Calculations on Cs2BiF6 in P-3m1, no. 164 with SevenNet-0 (machine-learned potential) yield a unit cell volume (Z = 1) of 200.3 Å³.

With GGA-PBEsol, we obtain for tetragonal BaNi2As2 a unit cell volume of 193.0 Å³ and a number of formula units Z of 2.